compound  space group  theory  result
tetragonal Ag2InGaSe4  I-4, #82  HSE06+D3  unit cell volume 406.7 Å³; number of formula units Z 2
orthorhombic La2HfO4  Cmce, #64  r²SCAN  cell volume V 468.4 Å³; number of formula units Z 4
Ti4Ni2O  Fd-3m  LAK  unit cell volume (Z = 16) 1494 Å³; volume per atom 13.34 Å³
trigonal LiThAgAs2  P3m1, #156  HSEsol  cell volume 108.8 Å³; number of formula units Z 1; volume per atom 21.76 Å³
tetragonal SrIn2Ag  P4/mmm, #123  PBEsol  conventional cell volume 98.64 Å³; number of formula units Z 1; volume per atom 24.66 Å³
Na4Pu3WN8  C2/m  r²SCAN  unit-cell volume (Z = 2) 439.7 Å³
monoclinic VSb3S6  P21/m, #11  r²SCAN+rVV10  conventional cell volume 1842 Å³; number of formula units Z 8
marcasite-type NiAs2  -  r²SCAN+rVV10  unit cell volume 96.60 Å³; number of atoms in the cell 6; volume per atom 16.10 Å³
InMo3Te3  P63/m  r²SCAN  volume of the conventional unit cell (Z = 2) 367.2 Å³
orthorhombic CsSiN2H  Immm, #71  r²SCAN+rVV10  volume of the unit cell 334.8 Å³; number of atoms in the cell 20
monoclinic CsLuW2O8  P2/c, #13  r²SCAN  unit-cell volume (24 atoms) 358.3 Å³
cubic Al3Si  Pm-3m, #221  PBEsol  unit cell volume (Z = 1) 62.32 Å³
monoclinic Zr2PS2  C2/m, #12  optPBE-vdW  cell volume V (10 atoms) 215.7 Å³
rhombohedral Ta4HfSSe9  R3m, #160  rVV10  conventional cell volume (hexagonal axes) 1040 Å³; number of formula units Z 3
hexagonal BaBi  P-62m, #189  r²SCAN  unit cell volume 552.4 Å³; number of formula units Z 6; volume per atom 46.03 Å³
rhombohedral MgSc2HfO6  R3, #146  SevenNet-0 (machine-learned potential)  volume of the unit cell (hexagonal axes) 354.7 Å³; number of formula units Z 3
hexagonal NbWAl  P-6m2, #187  PW91  unit cell volume 50.96 Å³; number of atoms in the cell 3; volume per atom 16.99 Å³
monoclinic NbW5  C2/m, #12  PBEsol  volume of the conventional unit cell 191.2 Å³; number of atoms in the cell 12; volume per atom 15.93 Å³
La3PbC  Pm-3m  PBEsol  unit cell volume (5 atoms) 140.4 Å³
Al3B5N8  P3m1  PBE+D3(BJ)  unit cell volume (16 atoms) 155.7 Å³; volume per atom 9.733 Å³
cubic AuSnSb  F-43m, #216  r²SCAN  unit cell volume (12 atoms) 313.2 Å³
calcite-type GaBO3  R-3c  PBE  unit cell volume (hexagonal axes) 269.3 Å³; number of formula units Z 6
alpha-quartz SiO2  P3221  rigid-ion Morse (force field)  unit cell volume 114.1 Å³; number of formula units Z 3
trigonal Zn2SeTe  P3m1, #156  PET-MAD-S 1.6 (machine-learned potential)  volume of the unit cell 102.5 Å³; number of atoms in the cell 4; volume per atom 25.64 Å³